Simulation summary

We ran DFT-r2SCAN on Co<sub>2</sub>Ni in I4<sub>1</sub>/amd, tetragonal and found that its energy above hull is 17 meV/atom, its cohesive energy is 4.71 eV/atom, its states at Fermi level is 0.74 per eV per atom, its unenhanced Sommerfeld coefficient is 5.22 mJ/(mol K²) and its density is 9.17 g/cm³.
When Ag<sub>5</sub>(PO<sub>4</sub>)Te in P4/nmm, tetragonal is calculated with DFT-r2SCAN, the vibrational entropy (50 K) is 75 J/(mol K), the vibrational entropy (100 K) is 165 J/(mol K), the vibrational entropy (200 K) is 292 J/(mol K), the vibrational entropy (298 K) is 377 J/(mol K), the vibrational entropy (600 K) is 547 J/(mol K) and the vibrational entropy (1000 K) is 681 J/(mol K).
We ran DFT-r2SCAN on Mg3Ag3Ga2 in P-62m and found that its energy above hull is 62 meV/atom, its cohesive energy is 2.54 eV/atom, its states at Fermi level is 0.23 per eV per atom, its unenhanced Sommerfeld coefficient is 4.40 mJ/(mol K²) and its density is 6.09 g/cm³.
We ran DFT-PBEsol on Ca2CrMoO8 in I-4m2 and found that its entropy at 298.15 K is 258.6 J/(mol K), its long-wavelength refractive index (mean over directions) is 1.883 and its birefringence (extraordinary less ordinary index) is 0.107.
We ran DFT-r2SCAN on CuMnZrS<sub>4</sub> in Imma, orthorhombic and found that its vibrational entropy (50 K) is 21.0 J/(mol K), its vibrational entropy (100 K) is 68.6 J/(mol K), its vibrational entropy (200 K) is 154.0 J/(mol K), its vibrational entropy (298 K) is 215.6 J/(mol K), its vibrational entropy (600 K) is 331.8 J/(mol K) and its vibrational entropy (1000 K) is 420.0 J/(mol K).
When Ti<sub>2</sub>CF<sub>2</sub> in P-3m1, trigonal is calculated with PBEsol+DMFT, the electronic heat capacity coefficient γ is 6.330 mJ/(mol K²).
We ran r2SCAN+rVV10 on K<sub>2</sub>CuTe<sub>2</sub> in C2/m, monoclinic and found that its energy above hull is 45 meV/atom, its cohesive energy is 2.97 eV/atom, its states at Fermi level is 0.28 per eV per atom, its unenhanced Sommerfeld coefficient is 3.25 mJ/(mol K²), its density is 4.01 g/cm³ and its formation energy with spin-orbit coupling is -0.774 eV/atom.
We ran r2SCAN+rVV10 on amorphous La46Hf37Zr17 oxide (remark: a learned potential made the glass) and found that its vibrational entropy at 300 K is 2.73 k_B per atom and its zero-point energy is 59.2 meV/atom.
We ran PBEsol+DMFT on O1 P2 Ti1 Zr1 in C2/m, #12 and found that its electronic heat capacity coefficient γ is 2.710 mJ/(mol K²).
We ran DFT-r2SCAN on LiAlSi<sub>2</sub>O<sub>6</sub> in C2/c, monoclinic and found that its isochoric heat capacity (50 K) is 11 J/(mol K), its isochoric heat capacity (100 K) is 46 J/(mol K), its isochoric heat capacity (200 K) is 115 J/(mol K), its isochoric heat capacity (298 K) is 158 J/(mol K), its isochoric heat capacity (600 K) is 215 J/(mol K) and its isochoric heat capacity (1000 K) is 235 J/(mol K). In experiments on it, the heat capacity is 158.9 J/(mol K) (spodumene, 298.15 K).
When Sr<sub>3</sub>Ni<sub>2</sub> in Cmmm, orthorhombic is calculated with DFT-r2SCAN, the energy above hull is 88 meV/atom, the cohesive energy is 2.88 eV/atom, the states at Fermi level is 0.57 per eV per atom, the unenhanced Sommerfeld coefficient is 6.75 mJ/(mol K²) and the density is 3.99 g/cm³.
When Si<sub>6</sub>BAs in R3m, rhombohedral is calculated with r2SCAN, quasi-harmonic to first order, at constant pressure, with the electrons' part, if any, the heat capacity at constant pressure at 300 K by r2SCAN is 156.0 J/(mol K).
We ran DFT-r2SCAN on Ag<sub>2</sub>SnV<sub>3</sub>S<sub>6</sub> in P-62m, hexagonal and found that its energy above hull is 130 meV/atom, its cohesive energy is 4.16 eV/atom, its states at Fermi level is 0.57 per eV per atom, its unenhanced Sommerfeld coefficient is 16.2 mJ/(mol K²), its density is 5.31 g/cm³ and its formation energy with spin-orbit coupling is -0.767 eV/atom.
We ran DFT-r2SCAN on TiO2(B) (TiO2) in C2/m and found that its vibrational entropy (50 K) is 1.5 J/(mol K), its vibrational entropy (100 K) is 9.0 J/(mol K), its vibrational entropy (200 K) is 30.0 J/(mol K), its vibrational entropy (298 K) is 49.5 J/(mol K), its vibrational entropy (600 K) is 93.3 J/(mol K) and its vibrational entropy (1000 K) is 129.3 J/(mol K). In the lab, TiO2 (phase not stated) shows a standard entropy of 50.33 J/(mol K) (298 K).
We ran r2SCAN with the coupling to phonons on Nb<sub>2</sub>C in P-3m1, trigonal and found that its Sommerfeld coefficient γ in r2SCAN is 2.06 mJ/(mol K²). Measurements on NbC0.5 (alloy, orthorhombic) find a Sommerfeld coefficient of 0.839 mJ/(mol K²).
When Ba4InSbO8 in Cmmm is calculated with DFT-r2SCAN, the vibrational entropy (50 K) is 36 J/(mol K), the vibrational entropy (100 K) is 120 J/(mol K), the vibrational entropy (200 K) is 267 J/(mol K), the vibrational entropy (298 K) is 378 J/(mol K), the vibrational entropy (600 K) is 601 J/(mol K) and the vibrational entropy (1000 K) is 773 J/(mol K).
We ran r2SCAN+rVV10 on KBiTe<sub>2</sub> in R-3m, rhombohedral and found that its isochoric heat capacity (50 K) is 60.4 J/(mol K), its isochoric heat capacity (100 K) is 86.4 J/(mol K), its isochoric heat capacity (200 K) is 96.0 J/(mol K), its isochoric heat capacity (298 K) is 98.0 J/(mol K), its isochoric heat capacity (600 K) is 99.2 J/(mol K) and its isochoric heat capacity (1000 K) is 99.6 J/(mol K).
When La<sub>3</sub>FeZn in C2/m, monoclinic is calculated with DFT-r2SCAN, the energy above hull is 126 meV/atom, the cohesive energy is 3.61 eV/atom, the states at Fermi level is 0.92 per eV per atom, the unenhanced Sommerfeld coefficient is 10.85 mJ/(mol K²) and the density is 6.30 g/cm³.
We ran PBEsol+DMFT on Ti5C2N3 in Immm (+3% biaxial strain in the (001) plane, other dimensions held) and found that its electronic heat capacity coefficient γ is 10.19 mJ/(mol K²).
We ran r2SCAN+rVV10 on TaW<sub>2</sub>Se<sub>4</sub>S<sub>2</sub> in R3m, rhombohedral and found that its energy above hull is 8 meV/atom, its cohesive energy is 5.49 eV/atom, its states at Fermi level is 0.26 per eV per atom, its unenhanced Sommerfeld coefficient is 5.49 mJ/(mol K²), its density is 8.47 g/cm³ and its formation energy with spin-orbit coupling is -0.799 eV/atom.
When MgMn<sub>2</sub>NP in Cmcm, orthorhombic is calculated with PBEsol+DMFT, the electronic heat capacity coefficient γ is 17.125 mJ/(mol K²).
We ran DFT-r2SCAN on RaGdB<sub>12</sub> in P4/mmm, tetragonal and found that its energy above hull is 2 meV/atom, its cohesive energy is 6.15 eV/atom, its states at Fermi level is 0.09 per eV per atom, its unenhanced Sommerfeld coefficient is 2.8 mJ/(mol K²), its density is 5.73 g/cm³ and its formation energy with spin-orbit coupling is -0.448 eV/atom.
When Ti<sub>3</sub>RhMnCo in I4/mmm, tetragonal is calculated with PBEsol+DMFT, the electronic heat capacity coefficient γ is 20.004 mJ/(mol K²).
We ran DFT-r2SCAN on LaScHfIr2 in I-4m2 and found that its energy above hull is 46 meV/atom, its cohesive energy is 6.60 eV/atom, its states at Fermi level is 0.72 per eV per atom, its unenhanced Sommerfeld coefficient is 8.50 mJ/(mol K²), its density is 11.16 g/cm³ and its formation energy with spin-orbit coupling is -0.884 eV/atom.
We ran r2SCAN+rVV10 on K2SrCeSe4 in P2/m and found that its vibrational entropy (50 K) is 43.2 J/(mol K), its vibrational entropy (100 K) is 128.8 J/(mol K), its vibrational entropy (200 K) is 248.8 J/(mol K), its vibrational entropy (298 K) is 324.8 J/(mol K), its vibrational entropy (600 K) is 462.4 J/(mol K) and its vibrational entropy (1000 K) is 564.0 J/(mol K).
We ran PBEsol+DMFT on Ti<sub>4</sub>FeC<sub>2</sub>N<sub>3</sub> in R3m, rhombohedral and found that its electronic heat capacity coefficient γ is 4.37 mJ/(mol K²).
We ran DFT-r2SCAN on V5Ir in Cmmm and found that its energy above hull is 40 meV/atom, its cohesive energy is 5.43 eV/atom, its states at Fermi level is 0.68 per eV per atom, its unenhanced Sommerfeld coefficient is 9.66 mJ/(mol K²), its density is 9.34 g/cm³ and its formation energy with spin-orbit coupling is -0.358 eV/atom.
We ran DFT-r2SCAN on Ba<sub>7</sub>Al<sub>3</sub>N<sub>2</sub> in P2/m, monoclinic and found that its energy above hull is 260 meV/atom, its cohesive energy is 3.21 eV/atom, its states at Fermi level is 0.37 per eV per atom, its unenhanced Sommerfeld coefficient is 10.3 mJ/(mol K²) and its density is 4.33 g/cm³.
When GaAs is calculated with r2SCAN, quasi-harmonic to first order, at constant pressure, with the electrons' part, if any, the heat capacity at constant pressure at 300 K by r2SCAN is 46.6 J/(mol K). Experiment gives it a heat capacity of 50.6 J/(mol K) (zincblende, 300 K).
When D022 VPt<sub>3</sub> in I4/mmm, tetragonal (biaxially strained by +2% in the (100) plane) is calculated with PBEsol+DMFT, the electronic heat capacity coefficient γ is 17.648 mJ/(mol K²).
We ran r2SCAN+rVV10 on Ba3AgUS6 in R-3c and found that its vibrational entropy (50 K) is 82 J/(mol K), its vibrational entropy (100 K) is 186 J/(mol K), its vibrational entropy (200 K) is 339 J/(mol K), its vibrational entropy (298 K) is 440 J/(mol K), its vibrational entropy (600 K) is 626 J/(mol K) and its vibrational entropy (1000 K) is 764 J/(mol K).
When Sr2Ga2O5 in Pbca is calculated with DFT-r2SCAN, the isochoric heat capacity (50 K) is 35.1 J/(mol K), the isochoric heat capacity (100 K) is 86.4 J/(mol K), the isochoric heat capacity (200 K) is 148.5 J/(mol K), the isochoric heat capacity (298 K) is 179.1 J/(mol K), the isochoric heat capacity (600 K) is 210.6 J/(mol K) and the isochoric heat capacity (1000 K) is 219.6 J/(mol K).